[r²SCAN] Pd3Cu2Au2 (space group C2/m): average QTAIM atomic volume of Pd = 15.3 Å3, average QTAIM atomic volume of Cu = 11.1 Å3, average QTAIM atomic volume of Au = 17.5 Å3